{"formula": "NH4FePO4·H2O", "sg": "Pc", "xc": "r²SCAN+U+rVV10", "theoretical non-polar reference's band gap [eV]": 2.98}
{"formula": "TeSe2", "sg": "P2_1", "xc": "r²SCAN+rVV10", "theoretical non-polar reference's band gap [eV]": 0.69}
{"formula": "Sr2ScGaS5", "sg": "Cmc2_1", "xc": "r2SCAN", "theoretical non-polar reference's band gap [eV]": 0.78}